Task: estimate the PBE0 result for HfRe2S3Se2Te (Cm) (-2.4% biaxial strain in the (001) plane) (remark: doubtful: the step to a band edge, which was taken from another method's bands, may not hold here).
Answer: theoretical direct band gap 2.146 eV

Task: estimate the HISS result for ordered HfBr2.5Cl0.5 (Amm2).
Answer: theoretical direct band gap 1.137 eV

Q: What does LC-ωPBE give for TeBr3 (Cm) (at 1.5 GPa)?
A: The theoretical direct band gap is 7.298 eV.

Q: What does PBEsol give for CaBiO2Cl (Cmcm) (on the lattice of PbBiO2Cl)?
A: The theoretical direct band gap is 3.584 eV.

Q: What does HSE06 give for In3BP4 (P-4m2)?
A: The theoretical direct band gap is 1.014 eV.

Task: estimate the HSE06 result for ordered Sc0.75Al0.25N (Pm-3m) (at 2 GPa).
Answer: theoretical direct band gap 1.433 eV

Q: What does GW (G₀W₀@PBE) give for cubic Na3SbSe4 (I-43m) (at 6 GPa)?
A: The theoretical direct band gap is 1.703 eV.

Q: What does HSE06 give for Al3PAsSb (Cm)?
A: The theoretical direct band gap is 1.487 eV and the hole effective mass (harmonic mean over directions) is 0.256 mₑ.